Calculated properties

1. HfTaPt6 [P63/mmc], wavelength: 555, thickness: 200: PBEsol b* (yellowness/blueness) -6, chroma C* 6, solar absorptance of a flat surface 44 %, visible light transmission (VLT) at 200 nm film thickness 0.00 %, hyperbolic bandwidth 0.00 eV, absolute reflectance anisotropy between polarizations at 555 nm 2 points
2. CsCl-type IrAl, wavelength: 633, thickness: 10: r2SCAN b* (yellowness/blueness) 4, chroma C* 5, solar absorptance of a flat surface 49 %, visible light transmission (VLT) at 10 nm film thickness 34 %, hyperbolic bandwidth 0.00 eV, absolute reflectance anisotropy between polarizations at 633 nm 0 points